A nearest-neighbor P$_{\mathrm{Si}}$–V$_{\mathrm{Hf}}$ pair in zircon-type hafnium silicate was studied in r2SCAN (remark: P_Si–v_Hf can rearrange into a lower defect), where its metastable acceptor ionization energy (0/-) equals 0.56 eV, its metastable (-/2-) level relative to the valence band maximum equals 0.86 eV and its metastable (2-/3-) level relative to the valence band maximum equals 1.09 eV.
The point defect C$_{\mathrm{O}}$ in β-gallium oxide [C2/m, No. 12] was studied in HSE06, where its metastable (4+/3+) level relative to the valence band maximum equals 2.46 eV, its metastable (4+/3+) level's depth below the conduction band minimum equals 1.73 eV, its metastable (3+/2+) level relative to the valence band maximum equals 2.19 eV, its metastable (3+/2+) level's depth below the conduction band minimum equals 1.99 eV, its metastable (2+/+) level relative to the valence band maximum equals 2.64 eV and its metastable (2+/+) level's depth below the conduction band minimum equals 1.54 eV.
Ga on Zn's site next to N on O's site in InGaZnO4 [P2/m] (an ordered alloy) was studied in HSE06 (remark: Ga_Zn–N_O(+4) may not be converged), where its metastable (4+/3+) level relative to the valence band maximum equals 0.77 eV and its metastable (4+/3+) level's depth below the conduction band minimum equals 2.21 eV.
Within HSE06, a nearest-neighbor Al$_{\mathrm{Si}}$–V$_{\mathrm{O}}$ pair in low quartz (silica) is found to have a metastable (+/0) level relative to the valence band maximum of 4.20 eV, a metastable donor ionization energy (+/0) of 3.59 eV, a metastable acceptor ionization energy (0/-) of 3.57 eV and a metastable (0/-) level's depth below the conduction band minimum of 4.21 eV.
A nearest-neighbor Li$_{\mathrm{Al}}$–Y$_{\mathrm{Al}}$ pair in wurtzite aluminum nitride was studied in r2SCAN (remark: the host may rearrange around Li_Al–Y_Al(+1)), where its metastable (+/0) level relative to the valence band maximum equals 0.15 eV.
A nearest-neighbor C$_{\mathrm{N}}$–O$_{\mathrm{i}}$ pair in beta-silicon nitride was studied in r2SCAN, where its metastable (-/2-) level relative to the valence band maximum equals 4.02 eV.
Be on Al's site next to interstitial H in zinc-blende AlAs [F-43m] was studied in HSE06 (remark: Be_Al–H_i(-2) is lower with its parts further apart), where its metastable (-/2-) level relative to the valence band maximum equals 0.84 eV and its metastable (-/2-) level's depth below the conduction band minimum equals 1.25 eV.
A nearest-neighbor Nb$_{\mathrm{Ti}}$–V$_{\mathrm{Ti}}$ pair in rutile (titanium dioxide) was studied in r2SCAN (remark: sensitive to the host's soft mode), where its metastable (-/2-) level relative to the valence band maximum equals 0.52 eV and its metastable (2-/3-) level relative to the valence band maximum equals -0.46 eV.
Within r2SCAN, a nearest-neighbor Si$_{\mathrm{Zr}}$–V$_{\mathrm{Zr}}$ pair in m-zirconia (remark: Si_Zr–v_Zr(-4) may not be converged) is found to have a metastable (3-/4-) level relative to the valence band maximum of 0.95 eV.
Within r2SCAN, a nearest-neighbor Nb$_{\mathrm{Sn}}$–V$_{\mathrm{Sn}}$ pair in cassiterite (tin dioxide) (remark: the host may rearrange around Nb_Sn–v_Sn(0); Nb_Sn–v_Sn can rearrange into a lower defect) is found to have a metastable acceptor ionization energy (0/-) of 0.99 eV.
Within r2SCAN, interstitial F next to interstitial O in zinc-blende SiGe [F-43m] (an ordered alloy) is found to have a metastable (+/0) level relative to the valence band maximum of 0.37 eV and a metastable acceptor ionization energy (0/-) of 0.03 eV.
A nearest-neighbor V$_{\mathrm{N}}$–H$_{\mathrm{i}}$ pair in sinoite (disilicon dinitride oxide) was studied in HSE06 (remark: v_N–H_i(0) can rearrange into a lower defect; v_N–H_i can rearrange into a lower defect), where its metastable (+/0) level relative to the valence band maximum equals 1.11 eV, its metastable donor ionization energy (+/0) equals 5.50 eV, its metastable acceptor ionization energy (0/-) equals 5.44 eV and its metastable (0/-) level's depth below the conduction band minimum equals 1.17 eV.